We ran r2SCAN+rVV10 on MoSn2 [Fddd] and found that its unit cell volume is 990.5 Å³ and its number of atoms in the cell is 48.

When Rh2TiTa [P4/mmm, No. 123] is calculated with DFT (r2SCAN), the unit cell volume (4 atoms) is 61.80 Å³.

When Li2GeO3 [Cc, No. 9] is calculated with DFT (r2SCAN), the cell volume (24 atoms) is 252.7 Å³ and the volume per atom is 10.53 Å³.

When Mo2WZrSi4 [Pmm2, No. 25] is calculated with PET-OMat-S (machine-learned potential), the volume of the unit cell (Z = 1) is 127.1 Å³.